## Co2GeO4 (space group Fd-3m)
HSE results
unit-cell volume (Z = 8): 576.8 Å³

## CsTaB2O6 (space group Cm)
r²SCAN results
unit-cell volume: 292.8 Å³
number of formula units Z: 2
volume per atom: 14.64 Å³

## Zn2Ga2O5 (space group R3m)
HSE results
unit-cell volume (hexagonal axes, Z = 3): 295.1 Å³

## Ta2W3Nb2 (space group R-3m)
HSEsol+SOC results
unit-cell volume (hexagonal axes, Z = 3): 346.9 Å³

## Mg2SiS4 (space group Pmn2_1)
r²SCAN results
unit-cell volume: 326.8 Å³
number of formula units Z: 2

## full-Heusler Ni2TiSn
r²SCAN results
unit-cell volume (Z = 4): 223.2 Å³

## InBN2 (space group P3m1)
WC results
unit-cell volume (Z = 1): 41.47 Å³
volume per atom: 10.37 Å³

## magnesium hafnate (space group Pm-3m)
r²SCAN results
unit-cell volume (Z = 1): 65.78 Å³

## Lu2B4O9 (space group Pc)
r²SCAN results
unit-cell volume (Z = 2): 307.5 Å³

## ordered Cd0.5Hg0.5Se0.5Te0.5 (space group P3m1)
Stillinger-Weber (force field) results
unit-cell volume (4 atoms): 123.6 Å³

## Zn3AsAt3 (space group Pm)
r²SCAN+rVV10 results
unit-cell volume: 224.9 Å³
number of atoms in the cell: 7

## Cr2NbO6 (space group P6_3/mcm)
r²SCAN+U results
unit-cell volume: 181.3 Å³
number of atoms in the cell: 18

## BiGeSbTe4 (space group I-4m2)
GGA-PBEsol results
unit-cell volume (Z = 2): 444.4 Å³

## Ti2Al (space group P6_3/mmc)
MACE-MPA-0 (machine-learned potential) results
unit-cell volume: 99.52 Å³
number of atoms in the cell: 6

## Fe5Co4Ge (space group C2/m)
r²SCAN results
unit-cell volume: 230.8 Å³
number of atoms in the cell: 20
volume per atom: 11.54 Å³

## CeZr (space group R-3m)
GGA-PBEsol results
remark: doubtful
unit-cell volume (hexagonal axes): 143.3 Å³
number of formula units Z: 3